Calculated properties

ordered In0.5Al0.5N (#26), Co interstitial
functional: r²SCAN, against HSE06's band edges
defect's deepest level, from the nearer band edge: 1.06 eV